r²SCAN gives GaMoO4F (space group P4/nmm) an energy above hull of 19 meV/atom, a cohesive energy of 5.18 eV/atom and a density of 4.52 g/cm³.
r²SCAN gives LaPS (space group Pnma, No. 62) (at T = 300 K) a lattice thermal conductivity of 5.1 W/(m K), an isotopically pure lattice thermal conductivity of 5.2 W/(m K), a lattice thermal conductivity in 100 nm grains of 3.4 W/(m K), a lattice thermal diffusivity of 3.2 mm²/s, an isochoric heat capacity of 1.62 MJ/(m³ K) and a heat capacity weighted anharmonic linewidth percent of frequency of 1.0.
r²SCAN+rVV10 predicts that SeF (space group P1) has a shear modulus of 7.1 GPa, a Young's modulus of 18.1 GPa, a Poisson ratio of 0.27, a density of 3.98 g/cm³, a hydrostatic bulk modulus of 12.2 GPa and a universal anisotropy index of 2.5.
r²SCAN predicts that La$_{3}$Y$_{13}$O$_{24}$ (space group C2, No. 5) has a nearest neighbours (Y–O) of 2.24 Å and a nearest neighbours (La–O) of 2.35 Å.
r²SCAN gives Mn$_{2}$PtGe (space group P4/mmm, No. 123) a net magnetic moment of 0.00 μB per atom.
r²SCAN predicts that Ti4ZnAlC2 (space group P-6m2) has a volume of 13.8 Å³ per atom.
r²SCAN predicts that AgMg3(CO3)4 (space group C2) has a mean Bader basin volume (Ag) of 15.9 Å³, a mean Bader basin volume (Mg) of 4.7 Å³, a mean Bader basin volume (C) of 2.8 Å³ and a mean Bader basin volume (O) of 13.4 Å³.
r²SCAN predicts that RbTlCaF4 (space group I4mm) has a hole mass (in the ab plane) of 1.3 m_e.